DFT results

Formula  Space group  Theory  Remark  Piezoelectric coefficient d15 [pC/N]  Piezoelectric coefficient d24 [pC/N]  Piezoelectric coefficient d31 [pC/N]  Piezoelectric coefficient d32 [pC/N]  Piezoelectric coefficient d33 [pC/N]
ZnLi₂GeO₄  Pmn2₁, no. 31  r²SCAN  signs depend on the cell's orientation  7.9  7.3  2.8  5.1  -8.3